Computed values

Compound  Space group  System  Method  Change in net magnetic moment per vacancy [μB]
CrV3O6  No. 1  neutral vacant vanadium site  r2SCAN+U  1
LaB2O4F  No. 61  neutral vacant B site  DFT (r2SCAN)  1
Ti3VC4  No. 166  neutral vacant C site  DFT (r2SCAN)  0.00